Calculated properties

Crystal  Space group  Case  Theory  Remark  Result
Au5InSn6  P-3m1  Zn_Sn (site 3 of 3), 1 out of 18  HSE06  doubtful: it includes the strain energy of another functional's geometry  substitution energy 0.20 eV
BaLaTi2O6  P4/mmm  -  r²SCAN+U  -  average partial charge on barium by Bader partitioning 1.56 e; average partial charge on lanthanum by Bader partitioning 2.16 e; average partial charge on titanium by Bader partitioning 2.22 e; average partial charge on oxygen by Bader partitioning -1.36 e